First-principles data

monoclinic CaLa2YSe4 (space group P2/m) by r2SCAN+rVV10 => energy of formation -2.21 eV per atom